Calculated properties

At the r2SCAN meta-GGA level, BaLa2O4 [Cmcm] shows an electronic dielectric constant of 4.11, a lattice contribution to the static dielectric constant of 23.7, a refractive index (RI) of 2.03, an optical anisotropy Δn of 0.080, a reflectivity below the band gap of 0.115 and an electronic polarizability of 15.6 Å³ per formula unit.

According to HSE06 hybrid DFT, orthorhombic Cu(IO3)(OH) (basic copper iodate) [#62] has an electronic dielectric constant of 3.88, a refractive index (RI) of 1.97, an optical anisotropy Δn of 0.287, a reflectivity below the band gap of 0.107 and an electronic polarizability of 9.69 Å³ per formula unit. In experiments on it, the refractive index is 2.07 (salesite, at 589 nm, single value).

At the r2SCAN and HSE06 level, monoclinic CaCuAs2O7 [#14] shows an electronic dielectric constant of 3.15, a lattice contribution to the static dielectric constant of 4.98, a refractive index (RI) of 1.78, an optical anisotropy Δn of 0.076, a reflectivity below the band gap of 0.078 and an electronic polarizability of 14.1 Å³ per formula unit.

According to r2SCAN meta-GGA, monoclinic CsGa(SeO3)2 [#12] has an electronic dielectric constant of 3.05, a lattice contribution to the static dielectric constant of 6.16, a refractive index (RI) of 1.75, an optical anisotropy Δn of 0.119, a reflectivity below the band gap of 0.074 and an electronic polarizability of 16.2 Å³ per formula unit.

At the HSE06 hybrid DFT level, rhombohedral PdIrF6 [#148] shows an electronic dielectric constant of 3.33, a refractive index (RI) of 1.83, an optical anisotropy Δn of 0.077, a reflectivity below the band gap of 0.085 and an electronic polarizability of 11.0 Å³ per formula unit.

According to r2SCAN+U and HSE06, monoclinic Bi6CoO8(SO4)2 [#5] has an electronic dielectric constant of 4.15, a lattice contribution to the static dielectric constant of 18.5, a refractive index (RI) of 2.04, an optical anisotropy Δn of 0.157, a reflectivity below the band gap of 0.117 and an electronic polarizability of 44.3 Å³ per formula unit.

According to r2SCAN meta-GGA, orthorhombic CuAlTeSe [#24] has an electronic dielectric constant of 7.84, a lattice contribution to the static dielectric constant of 1.86, a refractive index (RI) of 2.80, an optical anisotropy Δn of 0.017, a reflectivity below the band gap of 0.224 and an electronic polarizability of 16.2 Å³ per formula unit.

According to r2SCAN and r2SCAN+rVV10, orthorhombic SrThBr6 [#51] has an electronic dielectric constant of 4.15, a lattice contribution to the static dielectric constant of 5.71, a refractive index (RI) of 2.04, an optical anisotropy Δn of 0.139, a reflectivity below the band gap of 0.117 and an electronic polarizability of 29.1 Å³ per formula unit.

According to r2SCAN+U and HSE06, cubic MoF3 (molybdenum trifluoride) [#221] has an electronic dielectric constant of 2.43, a lattice contribution to the static dielectric constant of 2.00, a refractive index (RI) of 1.56, an optical anisotropy Δn of 0.000, a reflectivity below the band gap of 0.048 and an electronic polarizability of 5.36 Å³ per formula unit.

According to HSE06 hybrid DFT, trigonal SrGe4O9 [#150] has an electronic dielectric constant of 3.09, a refractive index (RI) of 1.76, an optical anisotropy Δn of 0.001, a reflectivity below the band gap of 0.076 and an electronic polarizability of 17.5 Å³ per formula unit.

At the HSE06 hybrid DFT level, orthorhombic AgCrSnS4 [#74] shows an electronic dielectric constant of 7.61, a refractive index (RI) of 2.76, an optical anisotropy Δn of 0.031, a reflectivity below the band gap of 0.219 and an electronic polarizability of 23.6 Å³ per formula unit.

According to r2SCAN meta-GGA, alpha-SrGe(PO4)2 has an electronic dielectric constant of 2.79, a lattice contribution to the static dielectric constant of 5.26, a refractive index (RI) of 1.67, an optical anisotropy Δn of 0.022, a reflectivity below the band gap of 0.063 and an electronic polarizability of 13.1 Å³ per formula unit.